Computed values

PBEsol+DMFT predicts that Sr2ScRuO6 (Fm-3m) (remark: not the ground state) has a maximum dynamically screened moment of a d shell in the paramagnetic state of 2.317 μ_B and a maximum equal-time d-shell moment of 2.635 μ_B. PBEsol+DMFT gives CrB-type vanadium monoboride (under biaxial strain of +2.4% in the (100) plane) a maximum dynamically screened moment of a d shell in the paramagnetic state of 0.098 μ_B, a maximum equal-time d-shell moment of 1.769 μ_B and a mass enhancement factor of 1.185. PBEsol+DMFT gives Ca3Cu2O5 (Immm) (remark: doubtful: the run may have ended in a false, metastable or unconverged electronic or spin state) a maximum dynamically screened moment of a d shell in the paramagnetic state of 0.531 μ_B, a maximum equal-time d-shell moment of 0.862 μ_B and a mass enhancement factor of 5.226. PBEsol+DMFT gives Co2CuIn (P4/mmm) a maximum dynamically screened moment of a d shell in the paramagnetic state of 1.161 μ_B, a maximum equal-time d-shell moment of 1.676 μ_B and a mass enhancement factor of 4.062. PBEsol+DMFT predicts that Ti3C (Immm) has a maximum dynamically screened moment of a d shell in the paramagnetic state of 0.138 μ_B, a maximum equal-time d-shell moment of 1.606 μ_B and a mass enhancement factor of 1.173. PBEsol+DMFT gives Pd2Ni (100) (I4/mmm) (4.1 Å thick film) a maximum dynamically screened moment of a d shell in the paramagnetic state of 0.910 μ_B and a maximum equal-time d-shell moment of 1.077 μ_B. PBEsol+DMFT gives ScRh5 (Cmmm) a maximum dynamically screened moment of a d shell in the paramagnetic state of 0.143 μ_B, a maximum equal-time d-shell moment of 1.295 μ_B and a mass enhancement factor of 1.216. PBEsol+DMFT predicts that TbMnSb2 (P4/nmm) (under biaxial strain of -1.2% in the (001) plane) has a maximum dynamically screened moment of a d shell in the paramagnetic state of 3.381 μ_B and a maximum equal-time d-shell moment of 3.557 μ_B. PBEsol+DMFT predicts that a La substitutional on Y (La_Y) in YMnCrSi2 (I-4m2) (1 of 5 replaced) has a maximum dynamically screened moment of a d shell in the paramagnetic state of 2.085 μ_B and a maximum equal-time d-shell moment of 2.702 μ_B. PBEsol+DMFT gives Mn3ZnC2 (P63/mmc) a maximum dynamically screened moment of a d shell in the paramagnetic state of 1.485 μ_B and a maximum equal-time d-shell moment of 2.328 μ_B. PBEsol+DMFT predicts that NbSnPtS6 (P3m1) has a maximum dynamically screened moment of a d shell in the paramagnetic state of 0.227 μ_B, a maximum equal-time d-shell moment of 1.684 μ_B and a mass enhancement factor of 1.168. PBEsol+DMFT predicts that a Fe substitutional on Ni (Fe_Ni) (5-fold site) in Y2CoNi3As4 (C222) (1 of 9 replaced) has a maximum dynamically screened moment of a d shell in the paramagnetic state of 0.671 μ_B and a maximum equal-time d-shell moment of 1.695 μ_B.